compound & space group & method & density [g/cc] & crystal binding energy relative to isolated atoms [eV per atom] \\
\hline
LiAu(IO$_3$)$_4$ & No. 2 & r2SCAN meta-GGA & 5.47 & 2.86 \\